Simulation summary

Compound	Space group	Method	Result
PtRuO4	Cmmm, orthorhombic	r2SCAN	largest on-site spin moment (sphere-integrated) 0.93 μ_B
Ti3MnRu4	P4/mmm, tetragonal	r2SCAN	largest on-site spin moment (sphere-integrated) 3.77 μ_B
InGaVF6	P312, trigonal	r2SCAN+U	largest on-site spin moment (sphere-integrated) 2.29 μ_B
SnWF5	C2/c, monoclinic	r2SCAN+U	largest on-site spin moment (sphere-integrated) 1.51 μ_B; E(best non-AM order) − E(best AM order) -0.6 meV per magnetic atom
CeNi2Sb2	P4/nmm, tetragonal	r2SCAN	largest on-site spin moment (sphere-integrated) 0.99 μ_B
ZrMn5Al7	Cm, monoclinic	r2SCAN	largest on-site spin moment (sphere-integrated) 3.03 μ_B
VCo2Ga3	P4/mmm	r2SCAN	largest on-site spin moment (sphere-integrated) 1.71 μ_B
Mg2NiIr5B2	P4/mbm, tetragonal	r2SCAN	largest on-site spin moment (sphere-integrated) 0.83 μ_B; E(best non-AM order) − E(best AM order) -11 meV per magnetic atom
KCu2(SeO4)2(OH)2	C2/m	r2SCAN	largest on-site spin moment (sphere-integrated) 0.31 μ_B
EuIn	P4/mmm, tetragonal	r2SCAN	largest on-site spin moment (sphere-integrated) 6.91 μ_B
NaMn(CN)3	R-3	r2SCAN	largest on-site spin moment (sphere-integrated) 4.13 μ_B
Na2YPaSe4	P2/m	r2SCAN+rVV10	largest on-site spin moment (sphere-integrated) 1.33 μ_B